Calculated properties

| Crystal | Symmetry | Case | Method | Result |
|---|---|---|---|---|
| Cu2Al2Te3Se | C2 | interstitial H | r²SCAN+rVV10 with HSE06 band edges | zero phonon line (electron capture at charge +1) 1.30 eV; relaxation energy (electron capture at charge +1) 1.28 eV |
| SrGe2P2 | P42mc | P vacancy | r²SCAN with HSE06 band edges | zero phonon line (electron capture at charge +1) 0.59 eV; relaxation energy (electron capture at charge +1) 0.25 eV; mean phonon energy (electron capture at charge +1) 19 meV; lower bound on the Huang Rhys factor (electron capture at charge +1) 13.6; classical barrier to nonradiative capture (electron capture at charge +1) 0.11 eV; emission peak if radiative (electron capture at charge +1) 0.34 eV |
| magnesium zinc selenide (MgZnSe2) | Cm | F dopant on a Se site (F_{Se}), site 2a at 0.68 0 0.55 | r²SCAN+rVV10 with HSE06 band edges | zero phonon line (hole capture at charge -1) 1.89 eV; relaxation energy (hole capture at charge -1) 0.83 eV; mean phonon energy (hole capture at charge -1) 19 meV; lower bound on the Huang Rhys factor (hole capture at charge -1) 43.1; classical barrier to nonradiative capture (hole capture at charge -1) 0.34 eV; emission peak if radiative (hole capture at charge -1) 1.06 eV |
| indium antimonate | P2_1/c | In-site vacancy (V_{In}) | r²SCAN with HSE06 band edges | zero phonon line (hole capture at charge -1) 1.43 eV; relaxation energy (hole capture at charge -1) 0.74 eV; mean phonon energy (hole capture at charge -1) 17 meV; lower bound on the Huang Rhys factor (hole capture at charge -1) 44.3; classical barrier to nonradiative capture (hole capture at charge -1) 0.16 eV; emission peak if radiative (hole capture at charge -1) 0.69 eV |
| strontium niobium nitride (Sr2NbN3) | C2/c | Nb-site vacancy (V_{Nb}) | r²SCAN with HSE06 band edges | zero phonon line (electron capture at charge +1) 1.70 eV; relaxation energy (electron capture at charge +1) 1.05 eV; emission peak if radiative (electron capture at charge +1) 0.65 eV; emission width at 300 K (electron capture at charge +1) 0.59 eV |
| strontium hafnium tin oxide (Sr4Hf3SnO12) | P-1 | Sb dopant on a Sn site (Sb_{Sn}) | r²SCAN with HSE06 band edges | zero phonon line (hole capture at charge -1) 4.00 eV; relaxation energy (hole capture at charge -1) 1.14 eV; mean phonon energy (hole capture at charge -1) 74 meV; lower bound on the Huang Rhys factor (hole capture at charge -1) 15.4; emission peak if radiative (hole capture at charge -1) 2.86 eV |
| silver gallium aluminum sulfide (Ag2GaAlS4) | I-4 | S-site vacancy (V_{S}) | r²SCAN with HSE06 band edges | zero phonon line (hole capture at charge -1) 2.16 eV; relaxation energy (hole capture at charge -1) 0.35 eV; mean phonon energy (hole capture at charge -1) 30 meV; lower bound on the Huang Rhys factor (hole capture at charge -1) 11.4; classical barrier to nonradiative capture (hole capture at charge -1) 2.36 eV; emission peak if radiative (hole capture at charge -1) 1.81 eV |
| orthorhombic yttrium(III) fluoride | Pnma | Hf dopant on an Y site (Hf_{Y}) | HSE06 hybrid DFT | zero phonon line (hole capture at charge 0) 7.92 eV; relaxation energy (hole capture at charge 0) 1.73 eV; mean phonon energy (hole capture at charge 0) 50 meV; lower bound on the Huang Rhys factor (hole capture at charge 0) 34.6; classical barrier to nonradiative capture (hole capture at charge 0) 5.52 eV; emission peak if radiative (hole capture at charge 0) 6.19 eV |